chromium antimony trisulfide (CrSbS3) [Pnma]
functional: r2SCAN meta-GGA
volume of the unit cell: 417.8 Å³
number of formula units Z: 4

Ni2GeSi [P4/nmm]
functional: r2SCAN meta-GGA
volume of the conventional unit cell: 97.22 Å³
number of atoms in the cell: 8
volume per atom: 12.15 Å³